Gd₉ZnGa₂ in Cmmm by DFT (r2SCAN) (remark: another spin order may be lower) → magnetic moment 72.49 μB/formula unit
SrMgAu2 in Fm-3m by DFT (PBE) → magnetic moment 0.00 μB/formula unit
B2 FeCo by DFT (PBE) → total magnetic moment 4.53 μB/formula unit
MnMoN₂ in Pbcm by DFT (r2SCAN) → net moment per formula unit 0.00 μB